DFT results

We ran r2SCAN+rVV10 on rhombohedral RbIn₂NpI₆ (space group R3) and found that its enthalpy of formation is -1.06 eV/atom.
We ran OFR2 on orthorhombic BaSn₂F₆ (space group Immm) (remark: doubtful: it includes the strain energy of another functional's geometry) and found that its enthalpy of formation is -2.69 eV/atom.
We ran r²SCAN on a randomly substituted solid solution of Ti₂.₂₅Fe₀.₇₅AlC (space group Pm3̄m) and found that its enthalpy of formation is -0.47 eV/atom.
We ran HSE06+D3 on rhombohedral NaYbS₂ (space group R3̄m) and found that its enthalpy of formation is -1.99 eV/atom.